Simulation summary

r²SCAN gives HfZrZn (I4mm) a mean interband ε2 from 800 to 2500 nm of 26.
r²SCAN gives HfTiMoAu (P4mm) a mean interband ε2 from 800 to 2500 nm of 31.
r²SCAN gives the Mg-Hf-In compound MgHfIn$_2$ (P4/mmm) a mean interband ε2 from 800 to 2500 nm of 36.
r2SCAN+rVV10 predicts that the niobium palladium telluride Nb$_2$PdTe$_6$ (C2/m) has a mean interband ε2 from 800 to 2500 nm of 13.
r²SCAN predicts that the hafnium gallium nitride Hf$_{10}$Ga$_6$N (P$\bar{3}$1m) has a mean interband ε2 from 800 to 2500 nm of 30.
r²SCAN predicts that the Ni-Rh-Ir compound NiRh$_4$Ir$_5$ (P4/mmm) has a mean interband ε2 from 800 to 2500 nm of 69.
r²SCAN predicts that the Ca-Ag-Zn compound Ca$_3$AgZn$_8$ (R3m) has a mean interband ε2 from 800 to 2500 nm of 53.
r²SCAN gives YRh2Au (P4/mmm) a mean interband ε2 from 800 to 2500 nm of 28.
r²SCAN predicts that ordered Hf$_{0.5}$Zr$_{0.5}$Rh$_3$ (P4/mmm) has a mean interband ε2 from 800 to 2500 nm of 43.
r²SCAN gives the lanthanum scandium iridium arsenide La$_2$ScIr$_4$As$_3$ (P$\bar{4}$m2) a mean interband ε2 from 800 to 2500 nm of 22.
r²SCAN gives the erbium iridium germanide ErIrGe$_2$ (Immm) a mean interband ε2 from 800 to 2500 nm of 24.
r²SCAN gives MgNiGe3 (Cmmm) a mean interband ε2 from 800 to 2500 nm of 33.
r²SCAN gives the Mg-Ag compound Mg$_3$Ag$_5$ (Cmmm) a mean interband ε2 from 800 to 2500 nm of 12.
r²SCAN predicts that the Sc-Pt-Ga compound Sc$_2$Pt$_5$Ga (Pbam) has a mean interband ε2 from 800 to 2500 nm of 24.
r²SCAN gives ScNiBC (P4/nmm) a mean interband ε2 from 800 to 2500 nm of 28.
r²SCAN gives Ti5Mn4In (P4/mmm) a mean interband ε2 from 800 to 2500 nm of 36.
r2SCAN+rVV10 gives Ti$_2$AsTe$_6$ (C2/m) a mean interband ε2 from 800 to 2500 nm of 25.
r²SCAN gives the Ti-Co-Pt compound Ti$_3$Co$_2$Pt (P4/mmm) a mean interband ε2 from 800 to 2500 nm of 28.
r²SCAN predicts that the Pd-Pt-Cu compound PdPt$_5$Cu$_6$ (P2/m) has a mean interband ε2 from 800 to 2500 nm of 35.
r²SCAN gives TaAgAu (P4/nmm) a mean interband ε2 from 800 to 2500 nm of 45.
r²SCAN gives CaZnSn (P63mc) a mean interband ε2 from 800 to 2500 nm of 6.3.
r²SCAN gives BaIr2Zn (R3m) a mean interband ε2 from 800 to 2500 nm of 15.
r²SCAN gives the cerium iridium boride Ce$_2$Ir$_5$B$_2$ (R$\bar{3}$m) a mean interband ε2 from 800 to 2500 nm of 46.
r²SCAN gives the tantalum vanadium germanide Ta$_2$V$_3$Ge (R$\bar{3}$m) a mean interband ε2 from 800 to 2500 nm of 50.
r²SCAN gives Ag2Au8Si (Imm2) a mean interband ε2 from 800 to 2500 nm of 67.
r2SCAN+rVV10 predicts that Ba2Sb3 (Immm) has a mean interband ε2 from 800 to 2500 nm of 12.
r²SCAN predicts that the Ho-Rh-Ga compound Ho$_3$Rh$_3$Ga$_8$ (Immm) has a mean interband ε2 from 800 to 2500 nm of 35.
r²SCAN predicts that the Ag-Au compound AgAu (Pmma) has a mean interband ε2 from 800 to 2500 nm of 21.
r²SCAN gives MoRu4Al3 (P4/mmm) a mean interband ε2 from 800 to 2500 nm of 17.
r²SCAN gives BaCaPdSi3 (Fmmm) a mean interband ε2 from 800 to 2500 nm of 17.
r²SCAN predicts that the lanthanum gold aluminum silicide LaAuAl$_4$Si$_2$ (R$\bar{3}$m) has a mean interband ε2 from 800 to 2500 nm of 17.
r²SCAN predicts that the La-Cu-Ga-Al compound LaCuGa$_2$Al (I$\bar{4}$m2) has a mean interband ε2 from 800 to 2500 nm of 29.